Computed values

- Co3InN (Pm-3m), neutral vacancy on the nitrogen sublattice (V_N): r²SCAN with the RPA's correction energy of a vacancy of N with the RPA's correction 0.33 eV